DFT results

Compound & Symmetry & Method & Result \\
\hline
Zr$_{2}$Ni$_{2}$Au & No. 127 & DFT-PBEsol & unit-cell volume (Z = 2) 158.9 Å³; volume per atom 15.89 Å³ \\
Y$_{2}$CTe & No. 194 & r2SCAN+rVV10 & unit-cell volume 177.8 Å³; number of formula units Z 2 \\
InB5N3P3 & Cm & DFT-PBEsol & unit-cell volume 266.5 Å³; number of atoms in the cell 24 \\
ThUSb4 & P4mm & r2SCAN+rVV10 & unit-cell volume (Z = 1) 170.8 Å³ \\
CaPdP & No. 26 & DFT-PBEsol & unit-cell volume 231.9 Å³; number of atoms in the cell 12; volume per atom 19.33 Å³ \\
SnGe$_{3}$Si$_{2}$N$_{8}$ & No. 6 & SevenNet-0 (machine-learned potential) & unit-cell volume 177.0 Å³; number of atoms in the cell 14 \\
Cu$_{2}$CdSnSeS$_{3}$ & No. 8 & DFT-r2SCAN & unit-cell volume 351.4 Å³; number of atoms in the cell 16 \\
NaSr(BF$_{4}$)(SO$_{4}$) & No. 59 & DFT-HSE06 & unit-cell volume (24 atoms) 329.8 Å³; volume per atom 13.74 Å³ \\